First-principles data

According to the learned potential PET-OMATPES, at its own relaxed structure and not DFT's, V3In (Pm-3n) has a volume in a learned potential, at its own relaxed structure of 15.13 Å³ per atom, a formation energy in a learned potential, at its own relaxed structures of 0.074 eV per atom and an energy above rivals in a learned potential, at its own relaxed structures of 74 meV per atom.
At the the learned potential PET-MAD, at its own relaxed structure and not DFT's level, AlScSiO₅ (No. 62) shows a volume in a learned potential, at its own relaxed structure of 11.97 Å³ per atom, a formation energy in a learned potential, at its own relaxed structures of -3.352 eV per atom and an energy above rivals in a learned potential, at its own relaxed structures of 53 meV per atom.
According to the learned potential PET-MAD, at its own relaxed structure and not DFT's, Pd₃B₂ (No. 6) has a volume in a learned potential, at its own relaxed structure of 12.29 Å³ per atom, a formation energy in a learned potential, at its own relaxed structures of -0.085 eV per atom and an energy above rivals in a learned potential, at its own relaxed structures of 165 meV per atom.